DFT results

According to HSE, CoV₃Ta₂ (R3̄m) has a softest optical mode frequency at q = 0 (negative if unstable) of 135.3 cm-1.
At the GGA-PBEsol level, Pb₂FeLiO₆ (R3) shows a softest optical mode frequency at q = 0 (negative if unstable) of 94.75 cm-1.
At the SOGGA level, CoAgCuBr₄ (I4̄) (uniaxial strain ∥ [110]: +3%) shows a softest optical mode frequency at q = 0 (negative if unstable) of 34.82 cm-1.
At the r²SCAN level, In₄AsBi₃ (R3m) shows a softest optical mode frequency at q = 0 (negative if unstable) of 21.85 cm-1.
At the GGA-PBEsol level, MgTa2O6 (P42/mnm) (+1.6% uniaxial strain along [110]) shows a softest optical mode frequency at q = 0 (negative if unstable) of 16.93 cm-1.
According to GGA-PBEsol, Ni₂CuW (I4̄m2) has a softest optical mode frequency at q = 0 (negative if unstable) of 173.2 cm-1, a basal-plane ρ_e-ph at 300 K of 30.07 μΩ-cm, a 300 K lattice-scattering resistivity along c of 156.4 μΩ-cm, an e-ph coupling constant of 0.488 and a mean free path of electrons at 300 K of 3.210 nm.
According to HSE, Na2Cu2ZrSe4 (C2/m) (on the lattice of Na2Cu2ZrS4) has a softest optical mode frequency at q = 0 (negative if unstable) of 64.48 cm-1.
At the r2SCAN+D3(BJ) level, GaBrI₂ (P1̄) (under 8 GPa) shows a softest optical mode frequency at q = 0 (negative if unstable) of 46.02 cm-1.